First-principles data

With r2SCAN, we obtain for RbDyO2 in R-3m a modulus of elasticity in shear of 52.9 GPa, a Young's modulus of 133 GPa, a lateral contraction ratio ν of 0.25, a mass per unit volume of 6.82 g/cm^3, a bulk modulus under hydrostatic loading of 88.7 GPa and a universal elastic anisotropy index of 0.81.

With r²SCAN+rVV10 with HSE06 band edges, we obtain for a Mg-on-Ba antisite defect (MgBa) in orthorhombic Ba2MgAs2 in Cmc2_1, no. 36 (site 4a at 0 0.04 0, in the growth that favours it most) a formation energy E_f of the defect with charge +2 for a Fermi level at the top of the valence band of 1.78 eV and a formation energy E_f of the defect with charge 0 for a Fermi level at the top of the valence band of 0.93 eV.

Calculations on electrons in CuGaSnSe4 in I-4 with r²SCAN + spin-orbit coupling (remark: The undoped crystal's own electrons and holes change the coefficient by 10 μV/K or more up to 10¹⁸ per cm³ at 900 K, and the second set's often at heavier doping and lower temperature too. Those values hang on the gap, and on giving electrons and holes the same relaxation time. r2SCAN usually makes a gap too narrow. HSE06 gives these bands a gap of 1.31 eV) yield a maximum power factor divided by relaxation time at 300 K of 5.5 ×10¹⁰ W/(m K² s), a maximum power factor divided by relaxation time at 600 K of 18 ×10¹⁰ W/(m K² s) and a maximum power factor divided by relaxation time at 900 K of 33 ×10¹⁰ W/(m K² s).

Calculations on hexagonal calcium hexaaluminate in P6_3mc, no. 186 with r2SCAN yield an optical dielectric constant of 3.08, an ionic dielectric constant of 12.3, a n of 1.75, an optical birefringence of 0.005, a below-gap reflectance of 0.075 and an electronic polarisability of 28.6 Å³ per formula unit. Experimentally, CaAl12O19 (P63/mmc) has a refractive index of 1.7 (single crystal, approximate, 1-2% Nd).

Calculations on electrons in orthorhombic Ag3PTe4 in Pmn2_1, no. 31 with HSE06 + spin-orbit coupling yield a S (300 K, doping 1e+18 cm⁻³) of -295 uV/K, a S (300 K, doping 1e+19 cm⁻³) of -179 uV/K, a S (300 K, doping 1e+20 cm⁻³) of -107 uV/K and a S (300 K, doping 1e+21 cm⁻³) of -38 uV/K.

Calculations on C4H6Cl4Cu4N4 in P21/c with r²SCAN+rVV10 yield a ratio of bulk to shear moduli (K/G) of 2.68, a longitudinal wave speed c_L of 4.04 km s⁻¹, a S-wave velocity V_S of 2.02 km s⁻¹, a mean sound velocity v_m of 2.26 km s⁻¹, a Debye temperature T_D of 289 K and an amorphous limit of the lattice thermal conductivity of 0.83 W m-1 K-1.

With r²SCAN with HSE06 band edges, we obtain for Ti on Si's site in SiC in P3m1 (site 1b at 1/3 2/3 0.6, in the growth that favours it most) a defect formation energy with E_F halfway between the VBM and CBM of 2.35 eV.

With r²SCAN+U, we obtain for Li7W5O16 in P1 a modulus of elasticity in shear of 46 GPa and a Young's modulus of 117 GPa.